Simulation summary

Ag1 Cu2 Pd5 (I4/mmm) by DFT-r2SCAN => compression modulus 168 GPa